According to r2SCAN, the (100) surface of CoSbS [Pbca] (ending in SbS over Co) has a surface energy per unit area of 1.09 J/m2.
According to r2SCAN, the (100) surface of dilead trioxide (Pb2O3) [P21/c] (top layer Pb, then O and O) has a surface energy per unit area of 0.42 J/m2.